DFT results

With HSE06, we obtain for KNaF2 (R-3m) a cell volume (hexagonal axes) of 189.1 Å³ and a number of formula units Z of 3. With r2SCAN, we obtain for cubic Laves phase Rh2Yb a unit cell volume (24 atoms) of 415.4 Å³. With MS0, we obtain for In2AgCa (R3m) a cell volume (hexagonal axes, Z = 3) of 313.5 Å³ and a volume per atom of 26.13 Å³. With r2SCAN+U+rVV10, we obtain for Ti2TlCl6 (C2/m) a unit cell volume (18 atoms) of 499.3 Å³.